First-principles data

- rhombohedral K3Mn2O8 (10-11) (space group R-3m), terminated by half a plane of K, with K and O beneath: DFT-r2SCAN moment within spheres of topmost atoms (Mn) 0.35 μB
- Cu2MnSiSe4 (space group Pmn21), (010) surface, ending in 2 Se over 2 Cu: DFT-r2SCAN moment within spheres of topmost atoms (Mn) 4.27 μB
- Ca2FeRhO6 (space group P-1), (001) surface, ending in half a plane of Fe over O: DFT-r2SCAN moment within spheres of topmost atoms (Fe) 3.29 μB, moment within spheres of topmost atoms (Rh) 0.82 μB
- Ta8Fe (space group I4/mmm), (101) surface, ending in 3 Ta over Ta2Fe: DFT-r2SCAN moment within spheres of topmost atoms (Fe) 2.32 μB
- GdBiO4 (space group C2/c), (010) surface, ending in 2 O over Gd: DFT-r2SCAN moment within spheres of topmost atoms (Gd) 6.84 μB
- VO2 (space group P4/ncc), (001) surface, ending in VO2 over VO2: r²SCAN+U moment within spheres of topmost atoms (V) 0.77 μB
- tetragonal Mg4VO5 (310) (space group I4/m), Mg4VO5-terminated, with Mg4VO5 beneath: r²SCAN+U moment within spheres of topmost atoms (V) 2.23 μB
- orthorhombic Gd2Ni2In (110) (space group Cmmm), terminated by half a plane of In, with Ni beneath: DFT-r2SCAN moment within spheres of topmost atoms (Gd) 7.08 μB
- cubic Mn23C6 (111) (space group Fm-3m), terminated by 3 Mn, with 3 Mn and 2 C beneath: DFT-r2SCAN moment within spheres of topmost atoms (Mn) 3.31 μB
- tetragonal RbGdTe4 (101) (space group P4/nbm), Te-terminated, with Te and RbGd beneath: r²SCAN+rVV10 moment within spheres of topmost atoms (Gd) 7.03 μB
- tetragonal EuIrSi3 (100) (space group I4mm), EuIrSi3-terminated, with EuIrSi3 beneath: DFT-r2SCAN moment within spheres of topmost atoms (Eu) 6.78 μB
- tetragonal Al2IrO6 (001) (space group P4_2/mnm), AlO2-terminated, with IrO2 beneath: DFT-r2SCAN moment within spheres of topmost atoms (Ir) 0.98 μB
- tetragonal MnIr8 (301) (space group I4/mmm), MnIr8-terminated, with MnIr8 beneath: DFT-r2SCAN moment within spheres of topmost atoms (Ir) 0.20 μB, moment within spheres of topmost atoms (Mn) 3.93 μB
- MnGaGe (space group P4/nmm), (111) surface, ending in GaGe over 2 Mn: DFT-r2SCAN moment within spheres of topmost atoms (Mn) 3.61 μB
- monoclinic AgS2O6F2 (010) (space group P2_1/c), terminated by half a plane of F, with O, half a plane of O, S, S, O, O, 2 O (out of 3 O), half a plane of F and 2 Ag beneath: DFT-r2SCAN moment within spheres of topmost atoms (Ag) 0.47 μB
- orthorhombic SrGd2O4 (001) (space group Pnma), O-terminated, with O and Sr beneath: DFT-r2SCAN moment within spheres of topmost atoms (Gd) 6.81 μB
- GdPt4In (space group F-43m), (110) surface, ending in half a plane of Pt over GdPt2In: DFT-r2SCAN moment within spheres of topmost atoms (Gd) 7.02 μB
- hexagonal perovskite RbNiCl3 (11-20), Cl-terminated, with RbNiCl beneath: r²SCAN+U moment within spheres of topmost atoms (Ni) 1.67 μB
- perovskite YCrO3 (001), terminated by 2 O, with O beneath: r²SCAN+U moment within spheres of topmost atoms (Cr) 2.28 μB
- tetragonal MnInAlSe4 (001) (space group I-4), terminated by half a plane of Al, with 2 Se beneath: r²SCAN+rVV10 moment within spheres of topmost atoms (Mn) 4.15 μB
- tetragonal FeNi4 (101) (space group I4/m), terminated by half a plane of Fe, with Ni beneath: DFT-r2SCAN moment within spheres of topmost atoms (Fe) 3.22 μB, moment within spheres of topmost atoms (Ni) 0.90 μB
- monoclinic NaTi5Se8 (010) (space group C2/m), NaTi5Se8-terminated, with NaTi5Se8 beneath: DFT-r2SCAN moment within spheres of topmost atoms (Ti) 0.64 μB
- cubic AgInCr4Se8 (110) (space group F-43m), Cr-terminated, with 2 Se beneath: DFT-r2SCAN moment within spheres of topmost atoms (Cr) 3.12 μB
- orthorhombic K2Cu(CO3)2 (100) (space group Fdd2), O-terminated, with KCO, O and Cu beneath: DFT-r2SCAN moment within spheres of topmost atoms (Cu) 0.57 μB